Calculated properties

| Crystal | Space group | Functional | Vibrationally corrected PBEsol equilibrium volume at 300 K [Å³/atom] |
|---|---|---|---|
| La3MgO | Pm-3m | PBEsol, at 300 K with vibrations | 25.97 |